Computed values

Formula, Space group, Theory, Result
Mn4GeC2As, P-6m2, r2SCAN + SOC, magnetic anisotropy constant -0.50 MJ/m³; magnetic anisotropy energy -0.071 meV per magnetic atom
Rh2MnLa2, Immm, r2SCAN + SOC, magnetic anisotropy constant 0.26 MJ/m³; magnetic anisotropy energy 0.18 meV per magnetic atom
Ni2Co, Cm, r2SCAN + SOC, magnetic anisotropy constant 1.03 MJ/m³; magnetic anisotropy energy 0.068 meV per magnetic atom; magnetic anisotropy field 2.1 T; magnetic hardness parameter 0.94; bound on the energy product 294 kJ/m³; spin magnetisation 1.22 T
Co6FeCr, P-6m2, r2SCAN + SOC, magnetic anisotropy constant 0.33 MJ/m³; magnetic anisotropy energy 0.023 meV per magnetic atom; magnetic anisotropy field 0.70 T; magnetic hardness parameter 0.54; bound on the energy product 280 kJ/m³; spin magnetisation 1.19 T
Fe2Pd9Ag, P4/mmm, r2SCAN + SOC, magnetic anisotropy constant -0.32 MJ/m³; spin magnetisation 0.64 T
Rh3Ni12Co, P4/mmm, r2SCAN + SOC, magnetic anisotropy constant -0.39 MJ/m³; magnetic anisotropy energy -0.034 meV per magnetic atom; spin magnetisation 0.94 T
VScLiF6, P42nm, r2SCAN + SOC, magnetic anisotropy constant -0.040 MJ/m³; magnetic anisotropy energy -0.027 meV per magnetic atom; spin magnetisation 0.33 T
InMnKI4, P21/m, r2SCAN + SOC, magnetic anisotropy constant 0.12 MJ/m³; magnetic anisotropy energy 0.22 meV per magnetic atom
IrNiMnNb, Pmmm, r2SCAN + SOC, magnetic anisotropy constant 2.15 MJ/m³; magnetic anisotropy energy 0.74 meV per magnetic atom; magnetic anisotropy field 9.2 T; magnetic hardness parameter 2.81; bound on the energy product 68 kJ/m³; spin magnetisation 0.59 T
Ca2MnPt3Ge4, P-4m2, r2SCAN + SOC, magnetic anisotropy constant 0.63 MJ/m³; magnetic anisotropy energy 0.73 meV per magnetic atom; spin magnetisation 0.21 T
ZnAu5Mn, P4/mmm, r2SCAN + SOC, magnetic anisotropy constant 0.36 MJ/m³; magnetic anisotropy energy 0.28 meV per magnetic atom
VMnLi2F6, R3, r2SCAN + SOC, magnetic anisotropy constant -0.018 MJ/m³; magnetic anisotropy energy -0.0061 meV per magnetic atom; spin magnetisation 0.21 T
L21 SnFeRh2, -, r2SCAN + SOC, magnetic anisotropy constant 1.35 MJ/m³
Pt8Co2V, C2/m, r2SCAN + SOC, magnetic anisotropy constant 4.68 MJ/m³; magnetic anisotropy energy 1.5 meV per magnetic atom; magnetic anisotropy field 38 T; magnetic hardness parameter 7.80; bound on the energy product 19 kJ/m³; spin magnetisation 0.31 T
Heusler AlMnIr2, Fm-3m, r2SCAN + SOC, magnetic anisotropy constant 4.92 MJ/m³; magnetic anisotropy energy 1.7 meV per magnetic atom
CrRh2Ir, Ama2, r2SCAN + SOC, magnetic anisotropy constant 2.11 MJ/m³; magnetic anisotropy energy 0.72 meV per magnetic atom